Computed values

Within DFT (r2SCAN), TaNi3Al2 in P-3m1 is found to have a unit-cell volume of 76.32 Å³ and a number of atoms in the cell of 6. Within BEEF-vdW, Ca3Pd2 in R-3 is found to have a unit cell volume (hexagonal axes, Z = 9) of 1215 Å³ and a volume per atom of 26.99 Å³. Within DFT-PBEsol, CaPd2As in Pnma is found to have a volume of the conventional unit cell of 288.3 Å³ and a number of atoms in the cell of 16. Within PET-OMAD-S (machine-learned potential), Mg3S2Se in Immm is found to have a cell volume V of 220.0 Å³ and a number of formula units Z of 2. zircon GdVO4 was studied in DFT-PBE, where its unit-cell volume (24 atoms) equals 338.0 Å³. Mo3W3CoIr in R3 was studied in PET-OMat-S (machine-learned potential), where its volume of the conventional unit cell (hexagonal axes) equals 365.3 Å³ and its number of formula units Z equals 3. Nb3WO8 in Pm-3m was studied in DFT-PBEsol, where its conventional cell volume (12 atoms) equals 119.9 Å³. HfZr3O8 in I-42m was studied in DFT-PBEsol (remark: doubtful), where its cell volume equals 263.7 Å³ and its number of formula units Z equals 2. Within DFT-PBEsol, L12 LaTl3 in Pm-3m is found to have a cell volume V of 110.0 Å³ and a number of atoms in the cell of 4. C2H12B2N2 in P21/c was studied in r2SCAN+D3(BJ), where its conventional cell volume equals 257.6 Å³ and its number of formula units Z equals 2. zinc-blende GaSb in F-43m was studied in r2SCAN+rVV10, where its cell volume equals 228.4 Å³ and its number of formula units Z equals 4. Within r2SCAN+U, SrMoO4 in P21/c is found to have a volume of the conventional unit cell of 748.3 Å³ and a number of atoms in the cell of 48. Y3CuZnAg in I4/mmm was studied in vdW-DF3-opt1, where its cell volume (24 atoms) equals 518.6 Å³. Na3CO2I3 in Cmcm was studied in DFT-PBE, where its unit cell volume equals 1337 Å³ and its number of atoms in the cell equals 36. Within DFT (r2SCAN), Y3Mg3Ag2 in P-62m is found to have a cell volume (Z = 1) of 204.0 Å³. LiRh31 in Pm-3m was studied in DFT (r2SCAN), where its cell volume V equals 437.4 Å³ and its number of atoms in the cell equals 32.